Ho3NdS6 (#11) (at T = 300 K) was studied in r²SCAN, where its phonon thermal conductivity equals 3.5 W/(m K), its isotopically pure κ_ph equals 3.5 W/(m K), its lattice thermal conductivity at a grain size of 100 nm equals 2.3 W/(m K), its lattice thermal diffusivity (D_lat) equals 2.1 mm²/s, its C_V equals 1.64 MJ/(m³ K) and its anharmonic phonon linewidth as a percentage of phonon frequency (weighted by heat capacity) equals 1.8. CaLaAu10 (Pmmm) was studied in r²SCAN, where its calculated VBM–CBM gap equals 0.00 eV. Within r²SCAN, a (100) slab of AlN2Sc (#26) (outermost layer ScN, subsurface AlN, from the bulk band edges) is found to have a surface ionisation energy of 3.30 eV. Within PET-MAD-S 1.6 (machine-learned potential), CsLi2P (R-3m) is found to have a bulk modulus of 22 GPa.